DFT results

VOBr2I (space group C2/m) by rev-vdW-DF2 => unit cell volume (20 atoms) 489.3 Å³